First-principles data

Compound	Symmetry	Theory	Fermi energy range ΔEF between the two doping limits [eV]
ordered In0.2Ga0.8Sb	R3m, #160	derived from HSE06, and from the study of doping limits (r²SCAN+rVV10, against HSE06's band edges)	1.74